DFT results

With r2SCANh, we obtain for RbY(TeO$_{3}$)$_{2}$ (space group Pnma) a unit cell volume (40 atoms) of 724.0 Å³.